Computed values

[PBE] Cd3HgS4 (Cm) (remark: doubtful: it includes the strain energy of another functional's geometry): CdS–HgS mixing energy (P63mc endmembers as reference) = 2.007 meV per atom